Na$_{8}$Fe$_{2}$Bi$_{7}$As$_{2}$ [I4/mmm, No. 139] was studied in r2SCAN, where its computed band gap equals 0.00 eV.
rock salt cadmium oxide (+1.6% [111] uniaxial strain) was studied in r2SCAN, where its lattice constant a equals 4.714 Å, its density equals 8.142 g/cm³, its mean distance to the nearest neighbour equals 2.357 Å, its shortest distance from Cd to its first shell of neighbours equals 2.357 Å, its longest distance from Cd to its first shell of neighbours equals 2.357 Å and its mean transverse strain equals -0.536 %. When unstrained CdO (cubic, Fm-3m) is measured, a = 4.695 Å and the density is 8150 kg/m³, or 8.15 g/cm³ (298 K).
Within isotropic Eliashberg theory in PBEsol, RaPdHg [P6$_{3}$/mmc, No. 194] is found to have a superconducting temperature by isotropic Eliashberg theory of 0.0 K.
Within r2SCAN+rVV10, KBaSb [P6$_{3}$/mmc, No. 194] is found to have a mean electron effective mass of 0.34 m_e.
LiYCu$_{2}$P$_{2}$ [P$\bar{3}$m1, No. 164] was studied in PBEsol, where its phonon-limited resistivity at 300 K along the best direction equals 24.75 μΩ cm, its ratio of the highest to the lowest resistivity by direction equals 1.20, its phonon-limited resistivity at 77 K by Ziman's formula equals 3.83 μΩ cm, its rise of the phonon-limited resistivity with temperature at 300 K equals 0.38 % per K, its Drude lifetime of the electrons at 300 K equals 33.0 fs and its plasma energy in PBEsol equals 2.31 eV.
GaTaF$_{6}$ [Fm$\bar{3}$m, No. 225] was studied in the Bethe-Salpeter equation (on r2SCAN's bands), where its binding energy of the lowest singlet exciton by the Bethe-Salpeter equation equals 1.729 eV, its height of the first bright exciton above the lowest singlet equals 0.000 meV, its total oscillator strength of the first bright exciton equals 0.19 per nm³, its best-polarised oscillator strength of the first bright exciton equals 0.2 per nm³ and its height of the lowest singlet exciton above the lowest triplet equals 1260.9 meV.
Within PET-OMAD-S (machine-learned potential), SnSiO$_{4}$ [I$\bar{4}$, No. 82] (remark: without LO-TO splitting) is found to have a highest zone-center phonon frequency of 933 cm-1.
scheelite SrWO4 [I41/a] was studied in PBEsol, where its density equals 6.407 g/cm³, its mean distance to the nearest neighbour equals 1.925 Å, its lattice constant a equals 5.418 Å, its lattice constant c equals 11.85 Å and its mean distance from Sr to its 8 nearest neighbours equals 2.577 Å. As measured, it has a density of 6.372 g/cm³ (tetragonal, X-ray) and a = 5.411, c = 11.924 Å (tetragonal).
Within r2SCAN+rVV10, HgAu$_{2}$SeS [P3$_{1}$, No. 144] is found to have a density of 9.28 g/cm³ and a cohesive energy of 2.93 eV/atom.
Within r2SCAN, Li$_{2}$ZnW$_{2}$N$_{4}$ [P3m1, No. 156] is found to have a density of 9.70 g/cm³, an energy above competing phases of 114 meV/atom and a cohesive energy of 5.03 eV/atom.
NbPS [Immm, No. 71] was studied in r2SCAN+rVV10, for the best-conducting or the mean polarisation, where its energy of the lowest plasmon for the best-conducting or the mean polarisation equals 21.32 eV.
Ba2OS [P4/nmm] was studied in rev-vdW-DF2, where its formation energy equals -2.38 eV/atom.